Calculated properties

Task: estimate the r²SCAN result for Yb2YTaO7 [Cmcm, No. 63].
Answer: n(Yb 5d) per atom summed over filled states 1.1, Yb 5d-band center vs. VBM (occupied states) -3.38 eV, n(Yb 4f) per atom summed over filled states 13.1, Yb 4f-band center vs. VBM (occupied states) -1.40 eV, n(Y 4d) per atom summed over filled states 1.1 and Y 4d-band center vs. VBM (occupied states) -3.02 eV